Simulation summary

When hexagonal ordered Ga0.5Al0.5Te (P-6m2) is calculated with r²SCAN+rVV10 and r²SCAN, the largest longitudinal e is 0.11 C/m², the largest longitudinal d is 1.8 pC/N, the largest shear d is 3.7 pC/N, the size of hydrostatic d is 0.0 pC/N, the largest longitudinal g is 19.2 mV m/N and the largest thickness coupling k2 is 0.1 %.

We ran r²SCAN on monoclinic Ag3 F7 Si1 (Cm) and found that its largest longitudinal e is 0.74 C/m², its largest longitudinal g is 512 mV m/N, its largest thickness coupling k2 is 11.1 %, its largest shear thickness coupling k2 is 49.5 %, its largest clamped film e31f is 1.50 C/m² and its largest harvesting figure is 19.3 GPa.